Simulation summary

We ran r2SCAN+rVV10 on HgSn15S16 (Cmc21, #36) and found that its net magnetic moment is 0.00 μB/atom.